Formula & Symmetry & Theory & Result \\
\hline
BiCdK2H & #11 & r²SCAN+rVV10 shifted to the HSE06 gap & absorption threshold for vertical transitions at α = 10 μm⁻¹ 1.96 eV; η_max of an ideal 0.5 μm thick solar cell (direct transitions only) 28.6 % \\
K4PbNp3O12 & Im-3m & r²SCAN shifted to the HSE06 gap & absorption threshold for vertical transitions at α = 10 μm⁻¹ 3.92 eV; α_dir(589 nm) 0.00 per μm; η_max of an ideal 0.5 μm thick solar cell (direct transitions only) 1.4 % \\
Cu3Ag4BaF12 & #204 & r²SCAN shifted to the HSE06 gap & absorption threshold for vertical transitions at α = 10 μm⁻¹ 3.21 eV; α_dir(589 nm) 0.00 per μm; η_max of an ideal 0.5 μm thick solar cell (direct transitions only) 3.2 % \\
Bi2Ba2O2Te3 & #12 & r²SCAN shifted to the HSE06 gap + SOC & absorption threshold for vertical transitions at α = 10 μm⁻¹ 1.50 eV; η_max of an ideal 0.5 μm thick solar cell (direct transitions only) 30.3 % \\
TlLiFr2F6 & #225 & r²SCAN shifted to the HSE06 gap + SOC & absorption threshold for vertical transitions at α = 10 μm⁻¹ 5.61 eV; α_dir(589 nm) 0.00 per μm; η_max of an ideal 0.5 μm thick solar cell (direct transitions only) 0.0 % \\
SrAg2Rb3F9 & #12 & r²SCAN shifted to the HSE06 gap & absorption threshold for vertical transitions at α = 10 μm⁻¹ 1.04 eV; η_max of an ideal 0.5 μm thick solar cell (direct transitions only) 23.8 % \\
Pb2MgWO6 & Fm-3m & r²SCAN shifted to the HSE06 gap + SOC & absorption threshold for vertical transitions at α = 10 μm⁻¹ 4.14 eV; α_dir(589 nm) 0.00 per μm; η_max of an ideal 0.5 μm thick solar cell (direct transitions only) 0.7 % \\
Zr2At3Cl3 & #38 & r²SCAN+rVV10 shifted to the HSE06 gap & absorption threshold for vertical transitions at α = 10 μm⁻¹ 0.87 eV; η_max of an ideal 0.5 μm thick solar cell (direct transitions only) 21.6 % \\
zinc-blende beryllium selenide & - & r²SCAN shifted to the HSE06 gap & absorption threshold for vertical transitions at α = 10 μm⁻¹ 5.66 eV; α_dir(589 nm) 0.00 per μm; η_max of an ideal 0.5 μm thick solar cell (direct transitions only) 0.0 % \\
TaFeRa2O6 & #225 & r²SCAN+U shifted to the HSE06 gap & absorption threshold for vertical transitions at α = 10 μm⁻¹ 3.54 eV; α_dir(589 nm) 0.00 per μm; η_max of an ideal 0.5 μm thick solar cell (direct transitions only) 2.6 % \\
lithium tetrafluoroantimonate & #198 & r²SCAN shifted to the HSE06 gap & absorption threshold for vertical transitions at α = 10 μm⁻¹ 6.78 eV; α_dir(589 nm) 0.00 per μm; η_max of an ideal 0.5 μm thick solar cell (direct transitions only) 0.0 % \\
Fischer's salt (K3CoN6O12) & - & r²SCAN+U shifted to the HSE06 gap & absorption threshold for vertical transitions at α = 10 μm⁻¹ 4.66 eV; α_dir(589 nm) 0.00 per μm; η_max of an ideal 0.5 μm thick solar cell (direct transitions only) 0.0 % \\
LuAgCs2F6 & #225 & r²SCAN shifted to the HSE06 gap & absorption threshold for vertical transitions at α = 10 μm⁻¹ 7.91 eV; α_dir(589 nm) 0.00 per μm; η_max of an ideal 0.5 μm thick solar cell (direct transitions only) 0.0 % \\
YRbFr2Cl6 & #225 & r²SCAN+rVV10 shifted to the HSE06 gap & absorption threshold for vertical transitions at α = 10 μm⁻¹ 6.75 eV; α_dir(589 nm) 0.00 per μm; η_max of an ideal 0.5 μm thick solar cell (direct transitions only) 0.0 % \\
LuLiFr2Cl6 & #225 & r²SCAN+rVV10 shifted to the HSE06 gap & absorption threshold for vertical transitions at α = 10 μm⁻¹ 7.01 eV; α_dir(589 nm) 0.00 per μm; η_max of an ideal 0.5 μm thick solar cell (direct transitions only) 0.0 % \\
PuAgLiO4 & #74 & r²SCAN shifted to the HSE06 gap & absorption threshold for vertical transitions at α = 10 μm⁻¹ 1.92 eV; η_max of an ideal 0.5 μm thick solar cell (direct transitions only) 25.7 % \\